| Formula | Space group | Functional | Remark | Result |
|---|---|---|---|---|
| Mn3NP | Cmcm | r²SCAN | doubtful | unit-cell volume 218.3 Å³; number of formula units Z 4 |
| La<sub>2</sub>AlGe | P2<sub>1</sub>/m | r²SCAN | - | unit cell volume (8 atoms) 226.0 Å³ |
| ScSnTe3 | P21/m | r²SCAN | - | unit-cell volume (Z = 2) 328.9 Å³ |
| Ca<sub>6</sub>S<sub>5</sub> | C2/m | HSE | - | cell volume 550.4 Å³; number of atoms in the cell 22 |
| CaZn<sub>2</sub>Sb<sub>2</sub> | P-3m1 | PET-OMAD-S (machine-learned potential) | - | volume of the conventional unit cell 123.4 Å³; number of formula units Z 1 |
| TaWNi | Ima2 | EAM (force field) | - | conventional cell volume 176.8 Å³; number of formula units Z 4 |
| GdAg<sub>4</sub>Ge<sub>2</sub> | Cmmm | r²SCAN | - | cell volume 268.0 Å³; number of atoms in the cell 14 |
| Lu<sub>4</sub>S<sub>3</sub>O<sub>4</sub> | Amm2 | HSE | - | unit cell volume (Z = 2) 352.8 Å³ |
| DyZr<sub>3</sub>N<sub>2</sub> | R-3m | r²SCAN | - | volume of the unit cell (hexagonal axes, 18 atoms) 305.8 Å³; volume per atom 16.99 Å³ |
| Ba<sub>3</sub>Sn<sub>4</sub>Ge<sub>2</sub> | Pnma | r²SCAN | - | unit cell volume 2548 Å³; number of atoms in the cell 72 |
| Al<sub>8</sub>P<sub>6</sub>SbAs | R3m | GGA-PBEsol | - | unit cell volume (hexagonal axes) 1044 Å³; number of formula units Z 3 |
| Hg<sub>2</sub>Zn<sub>3</sub>S<sub>4</sub>Se | Imm2 | GGA-PBEsol | - | unit-cell volume 441.9 Å³; number of formula units Z 2; volume per atom 22.10 Å³ |